Simulation summary

Task: estimate the r²SCAN result for the sodium niobium selenide NaNbSe2 (space group P63/mmc).
Answer: vibrational free energy (50 K) 33 meV/atom, vibrational free energy (100 K) 30 meV/atom, vibrational free energy (200 K) 14 meV/atom, vibrational free energy (298 K) -13 meV/atom, vibrational free energy (600 K) -139 meV/atom and vibrational free energy (1000 K) -365 meV/atom

Task: estimate the r²SCAN result for Mg2Ge3O8 (space group C2/m).
Answer: vibrational free energy (50 K) 79 meV/atom, vibrational free energy (100 K) 79 meV/atom, vibrational free energy (200 K) 73 meV/atom, vibrational free energy (298 K) 62 meV/atom, vibrational free energy (600 K) -7 meV/atom and vibrational free energy (1000 K) -151 meV/atom

Q: What does r2SCAN+U+rVV10 give for VO(SeO3)·H2O (space group P-1)?
A: The vibrational free energy (50 K) is 125 meV/atom, the vibrational free energy (100 K) is 123 meV/atom, the vibrational free energy (200 K) is 115 meV/atom, the vibrational free energy (298 K) is 101 meV/atom, the vibrational free energy (600 K) is 26 meV/atom and the vibrational free energy (1000 K) is -122 meV/atom.

Q: What does r2SCAN+U give for the silver nickel ruthenium fluoride AgNiRuF6 (space group P-31c)?
A: The vibrational free energy (50 K) is 47 meV/atom, the vibrational free energy (100 K) is 44 meV/atom, the vibrational free energy (200 K) is 30 meV/atom, the vibrational free energy (298 K) is 6 meV/atom, the vibrational free energy (600 K) is -105 meV/atom and the vibrational free energy (1000 K) is -311 meV/atom.

Q: What does r²SCAN give for the barium copper magnesium fluoride BaCuMgF7 (space group P21/c)?
A: The vibrational free energy (50 K) is 52 meV/atom, the vibrational free energy (100 K) is 50 meV/atom, the vibrational free energy (200 K) is 39 meV/atom, the vibrational free energy (298 K) is 18 meV/atom, the vibrational free energy (600 K) is -82 meV/atom and the vibrational free energy (1000 K) is -273 meV/atom.

Q: What does r²SCAN give for the vanadium silicide V5Si3 (space group P63/mcm)?
A: The vibrational free energy (50 K) is 53 meV/atom, the vibrational free energy (100 K) is 52 meV/atom, the vibrational free energy (200 K) is 43 meV/atom, the vibrational free energy (298 K) is 25 meV/atom, the vibrational free energy (600 K) is -68 meV/atom and the vibrational free energy (1000 K) is -249 meV/atom.

Task: estimate the r2SCAN+rVV10 result for ordered Cd0.5Zn0.5Te (space group I-42d).
Answer: vibrational free energy (50 K) 20 meV/atom, vibrational free energy (100 K) 12 meV/atom, vibrational free energy (200 K) -16 meV/atom, vibrational free energy (298 K) -57 meV/atom, vibrational free energy (600 K) -224 meV/atom and vibrational free energy (1000 K) -507 meV/atom

Task: estimate the r²SCAN result for Ca2Mg(PO4)2·2H2O (space group P-1).
Answer: vibrational free energy (50 K) 134 meV/atom, vibrational free energy (100 K) 133 meV/atom, vibrational free energy (200 K) 127 meV/atom, vibrational free energy (298 K) 116 meV/atom, vibrational free energy (600 K) 54 meV/atom and vibrational free energy (1000 K) -75 meV/atom